## Cm4O3Br4 (Pmm2)
r²SCAN+rVV10 results
E_f: -2.8 eV per atom

## tetragonal thallium indium diselenide (I4/mcm), carriers: both
hybrid DFT (HSE06) results
hole Fermi surface complexity factor (HSE06): 1.4
assured valence-band Fermi surface complexity factor Nv*K* from HSE06: 1.4
smallest HSE06 direct gap between the top two valence bands near the band edge: 1.07 eV
contrast in directionality between electrons and holes with the HSE06 hybrid functional: 6.3
HSE06 max(⟨me*⟩, ⟨mh*⟩): 0.44 mₑ

## C2/m Al2O3(100) on Fd-3m MgAl2O4(100)
r²SCAN+rVV10 results
interface separation energy: 1.20 J/m2
shortest interfacial contact distance: 1.84 Å

## monoclinic Rb2TlYCl6 (P2_1/c)
r²SCAN+rVV10 results
E_hull: 23 meV per atom
atomization energy per atom: 3.90 eV per atom
D_calc: 3.48 g/cm3
ΔHf (incl. SOC): -2.262 eV per atom

## BaMg2Bi2(0001) (P-3m1)/BeO(11-20) (P6_3mc) stack
r²SCAN+rVV10 with HSE06 band edges results
VBM of BaMg2Bi2 relative to BeO: 5.78 eV
CBM of BaMg2Bi2 relative to BeO: -3.24 eV

## Cs4AuH2Cl (P2/m)
hybrid DFT (HSE06) results
theoretical Eg^dir: 2.89 eV
bandgap calculated with spin–orbit coupling (SOC): 2.84 eV
theoretical smallest direct gap including spin–orbit coupling (SOC): 2.84 eV

## triclinic C9H9ClCuN5(100) surface (P-1), terminated by H (out of CNH) over C (out of CH), 2 H (out of C2H3), C2H (out of C2H3), H (out of CH), C, CN (out of CNH) and N
r²SCAN+rVV10 results
Δz of surface H (positive away from the slab center): -0.41 Å

## monoclinic La2CuZn2 (C2/m)
DFT (r2SCAN) results
lanthanum 5d density of states at the Fermi energy per eV per lanthanum atom: 1.07
lanthanum 4f density of states at the Fermi energy per eV per lanthanum atom: 0.13
copper 3d density of states at the Fermi energy per eV per copper atom: 0.094
zinc 3d density of states at the Fermi energy per eV per zinc atom: 0.012

## trigonal GaGeSbSe (P3m1)
r²SCAN+rVV10 results
energy separation ΔE to the next valence band: 0.23 eV

## orthorhombic YPtAl (Pnma)
DFT (r2SCAN) results
D_calc: 8.78 g/cm3
ΔE vs. competing phases: -71 meV per atom
atomization energy per atom: 5.71 eV per atom
total density of states (TDOS) at EF: 0.48 per eV per atom

## Y5Mo2C7 (Cmmm)
DFT (r2SCAN) results
elastic stiffness C11: 345 GPa
elastic stiffness C12: 76.6 GPa
elastic stiffness C13: 49.6 GPa
elastic stiffness C22: 290 GPa
elastic stiffness C23: 93.3 GPa
elastic stiffness C33: 271 GPa

## rhombohedral ZnGa4As4S (R3m), neutral vacancy on the Ga sublattice, Wyckoff position 3a at (0, 0, 0.4), Ga-rich limit
DFT (r2SCAN) results
energy of formation with atoms fixed at their unrelaxed positions: 3.83 eV